Calculated properties

[r²SCAN+rVV10] Cs2EuCl5 in Pnma: formation energy = -2.4 eV atom⁻¹
[DFT (PBEsol)] monoclinic SiO2 in #5, -1.5% axial strain in the [100] direction: softest optical mode frequency at q = 0 (negative if unstable) = 44.44 1/cm, orientationally averaged electronic relative permittivity εr,∞ = 2.063, mean long-wavelength refractive index = 1.436; vs expt.: unstrained SiO2 (amorphous): electronic permittivity 2.1; unstrained SiO2 (quartz): refractive index 1.544 (white light)
[DFT (r2SCAN)] hexagonal RhIr2Sn3 in #194: magnetization M = 0.0 μB per atom
[hybrid DFT (HSE06)] scheelite-type BaWO4 in I41/a: cell length a = 5.660 angstrom, length of lattice vector c = 12.72 angstrom, mass per unit volume = 6.280 g cm⁻³, mean distance to the closest neighbouring atom = 1.945 angstrom, shortest O–neighbor distance in the first coordination shell = 1.783 angstrom, maximum first-shell O–neighbour separation r_max = 1.783 angstrom; vs expt.: a = 5.64, c = 12.7 Å (tetragonal), density 6.35 g/cm³ (tetragonal)
[hybrid DFT (HSE06)] monoclinic Zn3Pb5Se4Te4 in #8, at the lattice parameters of Zn3Hg5Se4Te4: strong optical absorption onset E_onset at 10 μm⁻¹ = 1.467 eV, 589 nm reflectivity = 39.04 %, refractive index n (λ = 589 nm) = 4.038, k at 589 nm = 1.055, refractive index n (λ = 193 nm) = 1.360, k at 193 nm = 2.051
[LAK] YTe3 in Cmcm: formation energy = -0.9 eV atom⁻¹
[DFT (r2SCAN)] triclinic EuNp(PO4)2 in #2: on-site magnetic moment m_Eu = 6.33 μ_B, on-site magnetic moment m_Np = 3.17 μ_B
[DFT (PBEsol)] rhombohedral GaBP2 in #160, +2% (0001) biaxial strain: softest optical mode frequency at q = 0 (negative if unstable) = 124.5 1/cm, lattice thermal conductivity (κxx + κyy + κzz)/3 at 300 K = 37.95 W m-1 K-1, in-plane (⊥ c) lattice thermal conductivity at 300 K = 37.56 W m-1 K-1, lattice contribution to the c-axis thermal conductivity at 300 K = 38.74 W m-1 K-1, directionally averaged lattice thermal conductivity at 300 K without isotope scattering = 40.63 W m-1 K-1
[DFT (r2SCAN)] hexagonal LaCuIn in #189: R at λ = 450 nm = 54 %, R at λ = 550 nm = 59 %, R at λ = 633 nm = 58 %, R at λ = 650 nm = 58 %
[r²SCAN+rVV10] orthorhombic SrCaMgP2 in #36: ΔE_hull = 0.0 meV per atom, crystal binding energy relative to isolated atoms = 3.89 eV atom⁻¹, mass per unit volume = 2.89 g cm⁻³
[DFT (r2SCAN)] Rb3PdH5 in P4/mbm: average second-order on-site IFC of Rb atoms = 27 N/m, average second-order on-site IFC of Pd atoms = 282 N/m, average second-order on-site IFC of H atoms = 64 N/m
[DFT (r2SCAN)] cubic Zr3TiO in #221: DOS within ~0.2 eV of EF = 0.816 states/eV per atom, direction-averaged Drude plasma frequency = 4.312 eV, orientation-averaged ρλ product = 10.85 10⁻¹⁶ Ω m²
[DFT (PBEsol)] hexagonal CoO in #186 (remark: not the ground state): highest spin moment of any atom = 1.019 μ_B; vs expt.: CoO (NaCl type): ordered moment 3.8 μB (for Co, low temperature, type 2 structure, moment 11.5 deg from [001], neutron diffraction)
[DFT (r2SCAN)] Sc8CP3Te3 in R-3m: unscreened Drude ħω_p = 2.70 eV, lowest of the three principal unscreened plasma energies = 1.62 eV, lowest plasmon energy = 16.65 eV, solar absorptance of an opaque sample = 64 %, daylight transmittance of a 10 nm film = 51 %, hyperbolic bandwidth = 0.00 eV
[r²SCAN with spin–orbit coupling] rhombohedral RbK2AsBr6 in #146: valence-band spin-splitting energy = 7 meV, spin-splitting parameter α of the valence band = 0.09 eV Å, CB spin splitting = 8 meV, conduction-band spin-splitting coefficient α = 0.09 eV Å
[hybrid DFT (HSE06)] WIr2Cu in I4/mmm: softest optical mode frequency at q = 0 (negative if unstable) = 126.3 1/cm
[DFT (r2SCAN)] cubic ZnIr2Se4 in #227: ω_max = 255 1/cm, highest zone-center longitudinal optical phonon frequency = 251 1/cm, mean vibrational frequency = 175 1/cm, Debye temperature from the mean phonon frequency = 335 K, largest phonon DOS gap = 0 1/cm, zero-point vibrational energy = 32.5 meV per atom
[hybrid DFT (HSE06)] Hf0.125Zr0.875SiO4 in I41/amd, random alloy: computed energy band gap = 6.5 eV
[r²SCAN+U] orthorhombic SrAg2PuF8 in #47: formation energy = -3.1 eV atom⁻¹
[DFT (r2SCAN)] monoclinic V2W5 in #12: lightness (L*) = 79, a* coordinate in CIELAB color space = 2, b* = 1, C* value in CIELAB color space = 2
[DFT (r2SCAN)] Zn3MnSe4 in P-43m: formation energy = -0.9 eV atom⁻¹
[HSE06 with spin–orbit coupling] trigonal AlGeP in #156: intrinsic Seebeck coefficient at 900 K = -109 μV K⁻¹
[DFT (r2SCAN)] Ca2BiIrO6 in R-3: principal component of the electric field gradient at the calcium site = 3.48 ×10²¹ V/m², (Vxx − Vyy)/Vzz at the Ca site = 0.00, magnitude of CQ(Ca) = 3.44 MHz, highest nuclear quadrupole resonance frequency of calcium = 0.736 MHz, (Vxx − Vyy)/Vzz at the Bi site = 0.00
[DFT (r2SCAN)] rhombohedral SrY(BO3)2 in #148: volume per atom = 13 A^3/atom